Calculated properties

| compound | symmetry | method | result |
|---|---|---|---|
| PtPd2Sr8 | C2/m | r2SCAN meta-GGA | Pd-site V_zz -3.55 ×10²¹ V/m²; η_Q(Pd) 0.25; Pd NQCC (absolute value) 56.6 MHz; max. NQR freq. (Pd) 16.8 MHz |
| In2Zn2Ag | P4/mbm | r2SCAN meta-GGA | Ag-site V_zz 4.90 ×10²¹ V/m²; η_Q(Ag) 0.00; Zn-site V_zz 1.36 ×10²¹ V/m²; η_Q(Zn) 0.32; Zn NQCC (absolute value) 4.03 MHz; max. NQR freq. (Zn) 1.18 MHz |